tetragonal CdMgS2 in P-4m2 / GGA-PBEsol / lowest optical phonon frequency at Γ (imaginary shown as negative) 49.45 cm-1 / orientationally averaged electronic relative permittivity ε_r,∞ 5.083 / n_avg (long-wavelength limit, mean over directions) 2.255 / optical anisotropy Δn (n_e − n_o) -0.025
Na2SrVO(PO4)2 in Pnma / HSE06 hybrid DFT / calculated band gap 4.04 eV